Bi4MgS7 [Cm] was studied in r²SCAN+rVV10, where its unit-cell volume (24 atoms) equals 589.4 Å³ and its volume per atom equals 24.56 Å³.

rocksalt ScN was studied in r²SCAN+D3(BJ)-ATM, where its cell volume (8 atoms) equals 90.32 Å³.

β-HgS [F-43m] was studied in MACE-MPA-0+D3(BJ) (machine-learned potential), where its volume of the unit cell equals 208.7 Å³ and its number of formula units Z equals 4.

Within HSEsol+SOC, MoCu₂Al [Cmmm] is found to have a unit-cell volume (8 atoms) of 102.7 Å³.

Within r²SCAN+rVV10, Pb₇SiC₄ [P3m1] is found to have a unit-cell volume (Z = 1) of 287.5 Å³ and a volume per atom of 23.96 Å³.

Within r2SCAN, Li₂BeCl₄ [I4̄2m] is found to have a conventional cell volume of 303.9 Å³ and a number of formula units Z of 2.

Within PBE, FeIr3 [Pm-3m] (remark: not the ground state) is found to have a cell volume (4 atoms) of 55.87 Å³.

Ag2Zn [I4/mmm] was studied in HSE06, where its cell volume equals 99.82 Å³, its number of atoms in the cell equals 6 and its volume per atom equals 16.64 Å³.

USi₃ [Pm3̄m] was studied in revPBE, where its volume of the unit cell equals 65.88 Å³, its number of formula units Z equals 1 and its volume per atom equals 16.47 Å³.

Within SevenNet-l3i5+D3(BJ) (machine-learned potential), C₆H₉AlF₃NO [P2₁/c] is found to have a cell volume V (84 atoms) of 818.4 Å³ and a volume per atom of 9.742 Å³.

Rb₂SnCl₂F₂ [Pnma] was studied in r²SCAN+rVV10, where its unit-cell volume (Z = 4) equals 741.7 Å³.

MoRuN₂ [Pnnm] was studied in PBE (remark: doubtful: the cells may differ in a second way, such as a distortion that only some of them made, so their differences needn't come from the stated change), where its volume of the conventional unit cell equals 79.58 Å³ and its number of formula units Z equals 2.